Calculated properties

## Mo-W-Co compound MoW5Co2 (P-4m2)
PBEsol+DMFT results
long-time d-shell moment in the paramagnet (maximum over sites): 0.458 Bohr magnetons
maximum short-time (τ = 0) d-shell moment: 1.742 Bohr magnetons
ratio of the quasiparticle effective mass to the band mass: 1.336

## BrIKRb (P4/mmm), +1.6% biaxial strain in the (110) plane
PET-OMat-S+D3(BJ) (machine-learned potential) results
energy relative to the unstrained structure: 2.264 meV per atom
mean in-plane stress σ_∥ (positive = tensile): 0.505 GPa

## barium calcium iridium oxide Ba7CaIr2O12 (R32), (10-11) facet, outermost layer O, subsurface 2 Ba, from the bulk band edges
HSE06 results
remark: The ionisation energy lies outside the usual range, so it may be wrong
valence band maximum below the vacuum level: 2.36 eV

## CaO6SrTiZr (F-43m)
r²SCAN results
nearest-neighbour Ti–O distance: 1.94 Å
nearest-neighbour Zr–O distance: 2.06 Å
nearest-neighbour Ca–O distance: 2.83 Å
nearest-neighbour Sr–O distance: 2.83 Å

## sodium strontium iron arsenide NaSrFe4As4 (Cmmm)
r²SCAN results
computed VBM–CBM gap: 0.00 eV

## Ca-Ir-Zn compound Ca2IrZn3 (P6_3/mmc)
r²SCAN results
volume per atom: 18.5 Å³ per atom

## Ba2Br2FH (P-4m2)
r2SCAN+rVV10 results
m_n* parallel to the (001) plane: 0.45 m₀
m_e* along c: 1.0 m₀

## yttrium zirconium nitride YZr2N3 (I4/mmm), O_N center (next to 1 Y and 5 Zr), 1 in 15
LDA results
remark: doubtful: it includes the strain energy of another functional's geometry
substitution energy: -1.58 eV